Computed values

Formula  Symmetry  Functional  Remark  Volume of the unit cell [Å³]  Number of formula units Z  Volume per atom [Å³]
CuSbTe  C2/c  r2SCAN  doubtful: two programs disagree under PBEsol  615.0  8  25.62